Calculations on SrCaMgSi2O7 (P21) with r2SCAN yield a static dielectric constant of 9.0. With SG4, we obtain for Sn2Ge7Si3 (P3m1) (+3% shear strain between [1-100] and [11-20]) an energy relative to the unstrained cell of 2.187 meV/atom and a shear stress of 0.954 GPa.